First-principles data

HSE06, on the structure from r2SCAN, of the electrons alone, at long wavelengths predicts that RbBr3 (R-3m) has a refractive index in HSE06 of 1.883 and a birefringence in HSE06 of 0.756.

r2SCAN+rVV10 predicts that 1T-titanium diselenide has a density of 5.17 g/cm³, an energy above competing phases of -40 meV/atom, a cohesive energy of 4.74 eV/atom and a states at Fermi level of 0.18 per eV per atom. In experiments on it, the density is 5.26 g/cm³ (hexagonal) and the cohesive energy is 4.49 eV per atom (heats of formation).

PET-MAD-S 1.6 (machine-learned potential) gives Cd3ZnS2TeSe (Pm) ((1,1) superlattice) an energy of formation of -0.72 eV/atom.

r²SCAN predicts that Tc2FeSi (Fm-3m) has an energy of formation of -0.33 eV/atom.